Computed values

We ran DFT (r2SCAN) on MnFe3Co8Ga4 in R-3m, No. 166 and found that its cell volume (hexagonal axes) is 547.7 Å³ and its number of atoms in the cell is 48.
When SnPbSi2O8 in Imm2, No. 44 is calculated with DFT (PBEsol), the cell volume (24 atoms) is 251.5 Å³ and the volume per atom is 10.48 Å³.
We ran r2SCAN+D3(BJ) on NbSeS in C2/m and found that its cell volume is 495.1 Å³, its number of atoms in the cell is 24 and its volume per atom is 20.63 Å³.
We ran r2SCAN+U+rVV10 on SnTe5 in P2/m, No. 10 and found that its cell volume is 193.0 Å³ and its number of atoms in the cell is 6.
We ran DFT (PBEsol) on Hf3Si2 in P4/mbm, No. 127 and found that its cell volume is 175.6 Å³, its number of atoms in the cell is 10 and its volume per atom is 17.56 Å³.
When TlYNbO2 in P1, No. 1 is calculated with DFT (r2SCAN), the cell volume (80 atoms) is 1452 Å³ and the volume per atom is 18.15 Å³.
We ran r2SCAN+rVV10 on KBa4Sb3O in I4/mcm and found that its cell volume (36 atoms) is 1293 Å³.
When Zn2PBr in P3m1, No. 156 is calculated with PBE+D3(BJ), the cell volume (Z = 1) is 92.83 Å³.